compound, space group, method, result
PtNi2In4, "R-3m, no. 166", r²SCAN, "unit-cell volume (hexagonal axes, 21 atoms) 405.0 Å³"
NbWCu2Rh2, Imm2, HSE06, volume of the conventional unit cell (Z = 2) 168.3 Å³